DFT results

r2SCAN+rVV10 gives Bi (0001) on a Sc$_2$Si$_2$O$_7$ (110) substrate (remark: this method failed a lab check: a work of adhesion's change between two substrates) a work of separation of 0.270 J m⁻², a metal–substrate work of adhesion W$_a$ (not exceeding 2σ_metal) of 0.267 J m⁻² and a Young contact angle θ$_Y$ of 98.1 °. r2SCAN+rVV10 gives XeIF$_7$ (110) on top of Cu$_2$ZnSnS$_4$ (001), fit 2 a work of separation of 0.855 J m⁻², a shortest nearest-neighbor distance across the interface of 1.98 Å and a potential step due to the interface dipole of 4.68 eV. r2SCAN+rVV10 gives CaTi$_2$O$_4$ (001) on top of Ru$_4$Si$_3$ (010) a work of separation of 2.14 J m⁻², a shortest nearest-neighbor distance across the interface of 1.84 Å and a CPD of -1.96 eV. r2SCAN+rVV10 gives TiSi$_2$ (111) (Fddd) on top of TiGe$_2$ (111) a work of separation of 3.30 J m⁻², a shortest nearest-neighbor distance across the interface of 2.55 Å and a CPD of 0.134 eV.